Computed values

r2SCAN+U predicts that LiFeAs2O7 (C2) has a density of 4.19 g/cm³ and an energy above competing phases of -16 meV/atom.